Simulation summary

r2SCAN with HSE06 band edges run on Na₂PdO₂ (Immm), Na_Pd, in the growth environment that most promotes this defect finished: midgap formation energy = 0.05 eV
HSE06+SOC run on CZTS (Cu₂ZnSnS₄) (I-42m), electron carriers finished: highest power factor normalised by the relaxation time at 300 K with a Seebeck coefficient of magnitude no less than 100 microvolts per K = 1.6 ×10¹⁰ W/(m K² s), highest power factor normalised by the relaxation time at 600 K with a Seebeck coefficient of magnitude no less than 100 microvolts per K = 4.5 ×10¹⁰ W/(m K² s), highest power factor normalised by the relaxation time at 900 K with a Seebeck coefficient of magnitude no less than 100 microvolts per K = 20 ×10¹⁰ W/(m K² s)
MVS run on CaZrIr2 (P4/mmm), neutral Zr-on-Ir antisite, 32-atom cell finished: average DOS within approximately ±0.4 eV of the Fermi level = 0.431 states/eV per atom
r2SCAN+rVV10 run on Ar(110) grown on InGaZnO₄(11-20) finished: work of separation per unit area = 0.185 J m-2, minimum distance across the interface d_min = 3.18 Å, potential step due to the interface dipole = -0.298 eV
r²SCAN run on Pb₂(CO₃)(S₂O₃) (Pnma) finished: S 3p orbital occupancy per atom = 2.9, DOS-weighted average of E − E_VBM over occupied S 3p states = -3.02 eV, O 2p orbital occupancy per atom = 4.8, DOS-weighted average of E − E_VBM over occupied O 2p states = -4.11 eV
r²SCAN run on Li₆O(AsO₄)Br (F-43m) finished: VB1–VB2 splitting = 0.00 eV
r²SCAN run on Sc₄Sb₃ (C2/m) finished: mean-field ordering temperature = 243 K
r2SCAN+rVV10 with HSE06 band edges run on Bi4Te3S3 (R3m), Te vacancy, site 3a at 0 0 0.19 (remark: further charges may be stable) finished: (2+/1+) thermodynamic transition level above the valence band edge = 0.72 eV, (2+/1+) thermodynamic transition level below the conduction band edge = 0.01 eV, (1+/0) thermodynamic transition level above the valence band edge = 0.73 eV, (1+/0) thermodynamic transition level below the conduction band edge = 0.00 eV